Simulation summary

According to r2SCAN, CaV3O8 (P21/m) has a ρ of 3.55 g/cm3, a formation energy with respect to competing phases of 15 meV/atom and a cohesion energy of 5.99 eV/atom.